DFT results

| formula | space group | functional | result |
|---|---|---|---|
| Bi-I | - | MS2 | unit-cell volume (hexagonal axes) 204.3 Å³; number of atoms in the cell 6; volume per atom 34.05 Å³ |
| trigonal In2BiYO6 | No. 164 | MACE-MPA-0 (machine-learned potential) | unit-cell volume 151.4 Å³; number of atoms in the cell 10 |
| cubic RhMoNbTi | No. 216 | GGA-PBEsol | unit cell volume 245.1 Å³; number of atoms in the cell 16; volume per atom 15.32 Å³ |
| tetragonal Al4InAu3Sr2 | No. 115 | r²SCAN | cell volume V (10 atoms) 218.6 Å³; volume per atom 21.86 Å³ |